Computed values

According to DFT-PBEsol, Pd2AuIn2 (P3m1) has a unit cell volume (5 atoms) of 94.19 Å³ and a volume per atom of 18.84 Å³.
According to DFT-HSE06, NaB15 (Imma) has a unit cell volume (64 atoms) of 501.1 Å³ and a volume per atom of 7.830 Å³.
According to PET-MAD-S 1.6 (machine-learned potential), Sc2RuZn2 (I4/mmm) (remark: doubtful: it relaxed to a cell whose proportions differ from the given one's by over 8%) has a unit cell volume of 167.3 Å³, a number of formula units Z of 2 and a volume per atom of 16.73 Å³.
At the DFT-HSE06 level, Lu6UO12 (R-3) shows a unit cell volume (hexagonal axes, 57 atoms) of 764.9 Å³.
At the r2SCAN+rVV10 level, ThMn2Si2 (I4/mmm) shows a unit cell volume (10 atoms) of 174.7 Å³.
At the vdW-DF-cx level, Sr2CaIn3Bi6 (C2/m) shows a unit cell volume (24 atoms) of 730.2 Å³.
At the SevenNet-0 (machine-learned potential) level, BaSrRu2O6 (P3m1) shows a unit cell volume of 149.7 Å³ and a number of formula units Z of 1.
At the SevenNet-0 (machine-learned potential) level, TiAg6Al5 (Cmmm) shows a unit cell volume of 406.0 Å³ and a number of formula units Z of 2.
According to r2SCAN+D3(BJ), C12H8AgN5O3 (C2) has a unit cell volume (Z = 2) of 618.0 Å³ and a volume per atom of 10.66 Å³.
At the r2SCAN+U level, Cu2FeV3(PO4)6 (P1) shows a unit cell volume of 429.5 Å³ and a number of formula units Z of 1.
According to DFT-r2SCAN, Mg8Hg3RuS12 (P1) has a unit cell volume of 561.6 Å³ and a number of formula units Z of 1.
According to DFT-r2SCAN, Na3CdF6 (R3) has a unit cell volume (hexagonal axes, 30 atoms) of 419.5 Å³.
According to PET-OMat-S (machine-learned potential), Zr2TiHfN4 (P3m1) has a unit cell volume of 91.48 Å³ and a number of formula units Z of 1.
At the DFT-HSE06 level, YAgSeS (P3m1) shows a unit cell volume (12 atoms) of 299.3 Å³ and a volume per atom of 24.94 Å³.
At the PET-OMAD-S (machine-learned potential) level, Rb3K2HgSb2 (R-3m) shows a unit cell volume (hexagonal axes) of 954.6 Å³, a number of formula units Z of 3 and a volume per atom of 39.78 Å³.
According to r2SCAN+U, BaTbMn2O6 (P21/c) has a unit cell volume (40 atoms) of 465.6 Å³.
According to DFT-PBE, BaCd2CTe (P3m1) has a unit cell volume of 132.7 Å³, a number of formula units Z of 1 and a volume per atom of 26.55 Å³.
According to DFT-PBEsol, SbBPAs (R3m) has a unit cell volume (hexagonal axes, 12 atoms) of 244.1 Å³.
According to DFT-r2SCAN, DyFeSi (P4/nmm) has a unit cell volume (Z = 2) of 108.0 Å³.
According to r2SCAN+rVV10, MgGeP2 (I-42d) has a unit cell volume of 350.1 Å³ and a number of atoms in the cell of 16.
According to r2SCAN+rVV10, Ta2CCl2 (P-3m1) has a unit cell volume (Z = 1) of 84.35 Å³.
At the PET-OMat-S (machine-learned potential) level, HgZn3SSe3 (Cm) shows a unit cell volume (16 atoms) of 389.1 Å³.
At the PBE+D3 level, perovskite PrScO3 shows a unit cell volume of 262.4 Å³ and a number of atoms in the cell of 20.
At the rev-vdW-DF2 level, WB2 (Pmmn) shows a unit cell volume (6 atoms) of 57.22 Å³.
At the DFT-r2SCAN level, Ti2TaP (Cmcm) shows a unit cell volume of 247.0 Å³ and a number of formula units Z of 4.
According to DFT-r2SCAN, La2Hf2O7 (Ama2) has a unit cell volume of 619.1 Å³ and a number of formula units Z of 4.
According to DFT-r2SCAN, Ac3Mg2VO9 (P-3m1) has a unit cell volume of 186.0 Å³ and a number of formula units Z of 1.
At the DFT-PBEsol level, BeMg3SeTe3 (P3m1) shows a unit cell volume of 228.2 Å³ and a number of atoms in the cell of 8.
At the DFT-r2SCAN level, Rb2LiMnH6 (P-3m1) shows a unit cell volume (Z = 1) of 147.0 Å³.
At the DFT-PBE level, MgPtHgSi (P63mc) shows a unit cell volume (8 atoms) of 146.3 Å³.
According to LAK, Fr3KCl4 (Cmmm) has a unit cell volume of 661.1 Å³ and a number of atoms in the cell of 16.
At the HISS level, VRe2 (I4/mmm) shows a unit cell volume (6 atoms) of 82.93 Å³.